K2SnF6 in P-3m1 by DFT (r2SCAN) -> E_hull 0.0 meV/atom, atomisation energy per atom 4.13 eV/atom, volumetric mass density 3.76 g/cm3, formation enthalpy with spin-orbit coupling -2.986 eV/atom